Calculated properties

| Crystal | Space group | Functional | Result |
|---|---|---|---|
| orthorhombic CsSrHgF6 | #74 | r²SCAN | unit cell volume 703.1 Å³; number of formula units Z 4 |
| monoclinic Ga5N3As2 | #8 | r²SCAN | unit cell volume 304.7 Å³; number of formula units Z 2; volume per atom 15.24 Å³ |
| orthorhombic InS | - | r2SCAN+rVV10 | unit cell volume (8 atoms) 190.8 Å³ |
| monoclinic CsBSe3 | #14 | SevenNet-0 (machine-learned potential) | unit cell volume 624.8 Å³; number of atoms in the cell 20 |
| orthorhombic Al3P2As | #20 | PET-MAD-S 1.6 (machine-learned potential) | unit cell volume (24 atoms) 510.9 Å³; volume per atom 21.29 Å³ |
| monoclinic Ti3TaC3Sb2 | #11 | r²SCAN | unit cell volume 273.4 Å³; number of formula units Z 2; volume per atom 15.19 Å³ |
| cubic perovskite PbSnO3 | - | MACE-MPA-0 (machine-learned potential) | unit cell volume 69.94 Å³; number of atoms in the cell 5; volume per atom 13.99 Å³ |
| double perovskite Cs2TlAgBr6 | - | GGA-PBEsol | unit cell volume (Z = 4) 1333 Å³ |
| PbFCl-type YOCl | - | rev-vdW-DF2 | unit cell volume (Z = 2) 100.6 Å³ |
| tetragonal KLi4Pb8 | #139 | r²SCAN | unit cell volume 714.5 Å³; number of atoms in the cell 26; volume per atom 27.48 Å³ |
| rhombohedral YCuF6 | #166 | SevenNet-0 (machine-learned potential) | unit cell volume (hexagonal axes, 24 atoms) 267.8 Å³ |
| rhombohedral K3BN2 | #167 | r²SCAN | unit cell volume (hexagonal axes) 686.9 Å³; number of atoms in the cell 36 |
| orthorhombic CuGe2 | #69 | GGA-PBEsol | unit cell volume (24 atoms) 376.2 Å³; volume per atom 15.68 Å³ |
| MoCo3Pt4 | I4/mmm | r²SCAN | unit cell volume (Z = 2) 222.1 Å³; volume per atom 13.88 Å³ |
| orthorhombic MgZn2O3 | #20 | GGA-PBEsol | unit cell volume 283.2 Å³; number of formula units Z 4 |
| orthorhombic ordered Ga0.25Al0.25In0.5N | #25 | LDA | unit cell volume 101.4 Å³; number of atoms in the cell 8 |